* NaAgLi2S2 (space group P-4m2): PET-OMAD-S (machine-learned potential) unit-cell volume 108.7 Å³, number of atoms in the cell 6
* V3Sb2Se3 (space group P-62m): PBEsol unit-cell volume (8 atoms) 155.6 Å³
* Al2SiO5 (space group C2/c): r2SCAN+rVV10 unit-cell volume 268.5 Å³, number of formula units Z 4, volume per atom 8.390 Å³
* MoO3 (space group Cmcm): r2SCAN unit-cell volume (16 atoms) 209.0 Å³
* Cu2Al2S2TeSe (space group P1): PBEsol unit-cell volume 166.2 Å³, number of atoms in the cell 8, volume per atom 20.78 Å³
* HfZrSnS6 (space group P3m1): PET-OMat-S+D3(BJ) (machine-learned potential) unit-cell volume (Z = 1) 197.8 Å³, volume per atom 21.98 Å³
* LaPtSb (space group P-6m2): PBE unit-cell volume 77.24 Å³, number of atoms in the cell 3
* La2Pt4Sn3As (space group P-4m2): r2SCAN unit-cell volume 221.9 Å³, number of atoms in the cell 10
* Hf5Nb3In4 (space group Cm): HSE06 unit-cell volume (24 atoms) 496.4 Å³
* AuBiPI (space group R3m): PET-OMat-S (machine-learned potential) (remark: doubtful: it relaxed to a cell whose proportions differ from the given one's by over 8%) unit-cell volume (hexagonal axes, Z = 3) 380.1 Å³
* YGa3O6 (space group R3): SevenNet-0 (machine-learned potential) unit-cell volume (hexagonal axes) 333.2 Å³, number of formula units Z 3
* SnGe5N8 (space group R-3m): LDA unit-cell volume (hexagonal axes) 432.0 Å³, number of formula units Z 3
* Tl4O(CO3) (space group C2/m): r2SCAN unit-cell volume 810.7 Å³, number of atoms in the cell 36, volume per atom 22.52 Å³
* Na2NiGe2O6 (space group Fdd2): PBE+U unit-cell volume (88 atoms) 1235 Å³, volume per atom 14.03 Å³
* Ti8V2CuSn6 (space group P-31m): PBE unit-cell volume 310.1 Å³, number of atoms in the cell 17
* Y2Ni4GaSn3 (space group P-4m2): r2SCAN unit-cell volume (Z = 1) 183.0 Å³